compound, symmetry, functional, remark, result
Al₂HfO₅, "Cmcm, #63", DFT-r2SCAN, -, unit cell volume (Z = 4) 352.6 Å³
Fe3F10, P-1, DFT-PBE, -, unit cell volume (Z = 1) 189.7 Å³
PdGa2Se4, P21/c, r²SCAN+rVV10, -, unit cell volume (14 atoms) 343.7 Å³; volume per atom 24.55 Å³
Fe₂CoNi, "P4/mmm, #123", DFT-r2SCAN, -, unit cell volume 45.80 Å³; number of formula units Z 1; volume per atom 11.45 Å³
LuLi₆Se₈, "Fm3̄m, #225", DFT-r2SCAN, -, unit cell volume (60 atoms) 1768 Å³
BaMnNiSb₂, "F222, #22", DFT-HSE06, doubtful: it relaxed to a cell whose proportions differ from the given one's by over 8%, unit cell volume (Z = 4) 527.5 Å³; volume per atom 26.38 Å³
KLi2F3, I4/mmm, DFT-PBEsol, -, unit cell volume 137.6 Å³; number of formula units Z 2
MgCd3Se4, P-4m2, DFT-PBEsol, -, unit cell volume 220.5 Å³; number of atoms in the cell 8
CsKCoH₃, "C2/m, #12", DFT-r2SCAN, -, unit cell volume 2033 Å³; number of atoms in the cell 72; volume per atom 28.24 Å³
Cs₂Ba₃Mo₃Re₂O₂₀, "I4̄, #82", DFT-r2SCAN, -, unit cell volume (Z = 2) 1117 Å³; volume per atom 18.62 Å³
Lu₅Ge₃, "P6₃/mcm, #193", optB86b-vdW, -, unit cell volume (Z = 2) 360.3 Å³
Hf₄TeSe₃, "C2, #5", DFT-r2SCAN, -, unit cell volume 325.4 Å³; number of formula units Z 2
ThZrSb, "I4/mmm, #139", r²SCAN+rVV10, -, unit cell volume 322.1 Å³; number of atoms in the cell 12
SnGeS3, P-31m, rev-vdW-DF2, -, unit cell volume 230.2 Å³; number of atoms in the cell 10
MgCd3Te4, Fmm2, DFT-PBEsol, -, unit cell volume 1091 Å³; number of atoms in the cell 32
Mn₃Si, "P6₃/mmc, #194", MACE-MPA-0 (machine-learned potential), not the ground state, unit cell volume 88.32 Å³; number of formula units Z 2